Simulation summary

- Sr3Rh2Bi4 (C2/m): r2SCAN+rVV10 Drude plasma energy ħΩ_p 2.32 eV, rms band velocity at the Fermi level 3.71 ×10⁵ m/s, resistivity–mean free path product (ρλ) 36.6 ×10⁻¹⁶ Ω m², ħω_p,min 1.14 eV, ħω_p (max) 3.21 eV, best-axis ρλ 19.4 ×10⁻¹⁶ Ω m²